DFT results

[DFT-r2SCAN] KNaS (space group Pnma): bulk modulus divided by modulus of rigidity = 1.63, compressional wave velocity = 4.90 km/s, sound velocity vT (shear mode) = 2.85 km/s, average acoustic velocity = 3.16 km/s, TD = 322 K, κph,min = 0.69 W/(m·K)
[DFT-r2SCAN] AsFMnSr (102) surface (space group No. 129), outermost layer MnF, subsurface As, from the bulk band edges: VBM depth below vacuum = 3.6 eV
[DFT-r2SCAN] CInTaTi (space group No. 187): partial DOS of Ti 3d states at EF per eV and Ti atom = 0.71, partial DOS of Ta 5d states at EF per eV and Ta atom = 0.48, partial DOS of In 5s states at EF per eV and In atom = 0.010, partial DOS of In 5p states at EF per eV and In atom = 0.11, partial DOS of C 2p states at EF per eV and C atom = 0.030
[DFT-r2SCAN] Hf3P2Sc (space group No. 115), same cell size and shape as Hf3ScAs2: mean nearest-neighbour distance = 2.765 angstrom, average distance from the P site to its 9 nearest neighbors = 2.811 angstrom
[DFT-HSE06] Al3In3PSb5 (space group No. 156), neutral point defect P_Sb (site 2 of 5), 36 atoms/cell: calculated largest gap near EF = 0.242 eV, calculated E_gap (HOMO-LUMO) = 0.242 eV
[DFT-r2SCAN] AuLaZn3 (space group No. 107): partial DOS of La 5d states at EF per eV and La atom = 1.50, partial DOS of La 4f states at EF per eV and La atom = 0.15, partial DOS of Au 5d states at EF per eV and Au atom = 0.095, partial DOS of Zn 3d states at EF per eV and Zn atom = 0.010
[r2SCAN+rVV10 shifted to the HSE06 gap] Cl8H2NaNp (space group No. 2): refractive index at 589 nm in a direction 41° from the a axis = 1.79, n (λ = 589 nm, E at 23° to c) = 1.84, refractive index for 589 nm light polarised at an angle of 34° to the b-axis = 1.87
[r2SCAN+rVV10] AsP5 (space group Cm): G-modulus = 25.6 GPa, modulus of elasticity in tension = 60.8 GPa, Poisson's ratio σ = 0.19, density = 3.07 g/cm^3, bulk modulus B = 23.5 GPa, universal anisotropic index = 3.8
[DFT-r2SCAN] Rh3VZn2 (space group No. 123): interband part of Im ε(ω) at a photon energy of 3 eV = 19, interband part of Im ε(ω) at a photon energy of 5 eV = 6.7
[r2SCAN+rVV10] AsCsCuNa (space group No. 11): cesium electric field gradient (Vzz) = -5.60 ×10²¹ V/m², Cs-site field-gradient asymmetry parameter = 0.17, absolute value of the nuclear quadrupole coupling constant of cesium = 0.465 MHz, highest-frequency Cs NQR line = 0.099 MHz, sodium electric field gradient (Vzz) = 2.15 ×10²¹ V/m², Na-site field-gradient asymmetry parameter = 0.08
[r2SCAN+rVV10] Sr6Sn2NSe (space group Fm-3m): G-modulus = 24.4 GPa, modulus of elasticity in tension = 60.7 GPa, Poisson's ratio σ = 0.25, density = 4.34 g/cm^3, bulk modulus B = 39.7 GPa, universal anisotropic index = 0.27
[DFT-r2SCAN] BaCa2FGaO4 (space group No. 140): mean atomic volume = 14 Å^3/atom
[DFT-r2SCAN] Pd3Te2 (space group No. 155): interband part of Im ε(ω) at a photon energy of 3 eV = 6.8, interband part of Im ε(ω) at a photon energy of 5 eV = 6.4
[r2SCAN+rVV10] Cl12PdRb4Sb (space group No. 123): partial DOS of Pd 4d states at EF per eV and Pd atom = 0.37, partial DOS of Sb 5s states at EF per eV and Sb atom = 0.96, partial DOS of Sb 5p states at EF per eV and Sb atom = 0.010, partial DOS of Cl 3p states at EF per eV and Cl atom = 0.23
[r2SCAN+rVV10] InAlCl4 (space group Pnma) (remark: has imaginary modes): maximum imaginary frequency in the phonon spectrum (given as negative) = -14 cm^-1, upper limit of the phonon spectrum = 525 cm^-1, highest Γ-point LO phonon wavenumber = 525 cm^-1
[r2SCAN with HSE06 band edges] Sn2O(CN2) (space group Pccn), interstitial O, in equilibrium with the phases into which the crystal would decompose (remark: further charges may be stable): energy of formation for net charge 0 with the electron chemical potential at the VBM = 1.44 eV, energy of formation for net charge -2 with the electron chemical potential at the VBM = 2.92 eV